Within r2SCAN, Sc4GaS3 (P63/mmc) (spin-orbit: if heavy) is found to have a logarithmic average phonon frequency ω<sub>log</sub> of 10.6 meV, a defect-free London length λ<sub>L</sub> calculated with r2SCAN, including the spin-orbit correction if any of 86 nm, a r2SCAN superconducting coherence length in the clean limit, including any spin-orbit correction of 87 nm, a relative width of the superconducting gap distribution on the Fermi surface in r2SCAN, with any spin-orbit coupling correction of 89 % and a λ × mean-squared phonon energy from r2SCAN (SOC correction included, if any) of 236 meV². BaSrPdF<sub>6</sub> (Aea2, #41) was studied in r2SCAN, where its shear modulus equals 21.4 GPa, its Young's modulus equals 57.9 GPa, its Poisson's ratio equals 0.35, its density ρ equals 4.88 g/cm3, its inverse volume compressibility equals 64.8 GPa and its universal anisotropy index A^U equals 0.23.